DFT results

- B2La2Rh5Sn (P4/mbm): r2SCAN density of states at the Fermi level with spin-orbit coupling 0.32 per eV per atom
- Bi2InLi4Tl (P4/mmm): r2SCAN density of states at the Fermi level with spin-orbit coupling 0.03 per eV per atom
- CuIr2Sc3 (P4/mmm): r2SCAN density of states at the Fermi level with spin-orbit coupling 0.40 per eV per atom, cohesive energy E_c including the spin-orbit interaction 5.62 eV/atom
- Ce2P6Sr3U (C2/m): r2SCAN+rVV10 density of states at the Fermi level with spin-orbit coupling 0.89 per eV per atom